{"compound": "ZnCdSSe", "space_group": "Pmm2", "method": "PBEsol", "volume of the conventional unit cell (4 atoms) [Å³]": 95.23}
{"compound": "W₂K₂O₇", "space_group": "P2₁/c", "method": "r²SCANh", "volume of the unit cell [Å³]": 318.8, "number of formula units Z": 2}
{"compound": "Sn₂Pb₂SSe₃", "space_group": "C2/m", "method": "r2SCAN", "unit cell volume [Å³]": 443.4, "number of formula units Z": 2}
{"compound": "PbSi₅N₈", "space_group": "Pm", "method": "GFN1-xTB (tight binding)", "unit cell volume (Z = 1) [Å³]": 172.8, "volume per atom [Å³]": 12.34}
{"compound": "Lu2B3C", "space_group": "Imm2", "method": "HSE06", "cell volume [Å³]": 125.9, "number of atoms in the cell": 12, "volume per atom [Å³]": 10.50}
{"compound": "GaIn₅SbAs₅", "space_group": "Cm", "method": "PBEsol", "volume of the conventional unit cell (24 atoms) [Å³]": 679.0}
{"compound": "V", "space_group": "Im-3m", "method": "PBE", "cell volume V [Å³]": 26.95, "number of atoms in the cell": 2}
{"compound": "Ag2ZnSiSSe3", "space_group": "P1", "method": "r2SCAN", "unit cell volume [Å³]": 184.9, "number of atoms in the cell": 8, "volume per atom [Å³]": 23.11}
{"compound": "HgAgSr₂", "space_group": "Amm2", "method": "r2SCAN", "cell volume V [Å³]": 261.0, "number of formula units Z": 2}
{"compound": "hcp Tc", "method": "SevenNet-l3i5 (machine-learned potential)", "volume of the conventional unit cell (2 atoms) [Å³]": 29.19}
{"compound": "Be₂CdTe₃", "space_group": "C222", "method": "PBEsol", "unit cell volume [Å³]": 279.2, "number of formula units Z": 2, "volume per atom [Å³]": 23.26}
{"compound": "ZnTl2Cl2", "space_group": "I4/mmm", "method": "PET-MAD-S 1.6 (machine-learned potential)", "volume of the conventional unit cell [Å³]": 369.6, "number of atoms in the cell": 10, "volume per atom [Å³]": 36.96}